Task: estimate the r2SCAN-L result for NiPdScMg in F-43m, no. 216.
Answer: V/N 15.9 Å3/atom

Task: estimate the r2SCAN result for FeMn₄Ta₅ in P4/mmm, no. 123.
Answer: shear modulus 118 GPa, E 305 GPa, Poisson ratio 0.29, calculated density 13.9 g/cm3, bulk modulus (K) 246 GPa and universal elastic anisotropy (A_U) 0.35

Q: What does r2SCAN with HSE06 band edges give for V vacancy in zircon-type LuVO4 in I41/amd (remark: further charges may be stable)?
A: The number of unpaired electrons (q = -4) is 1 and the number of unpaired electrons (q = -5) is 0.00.

Task: estimate the r2SCAN result for SnIn₂Ba₆ in Immm, no. 71.
Answer: magnetization 0.013 T and Fermi-level spin polarization 41 %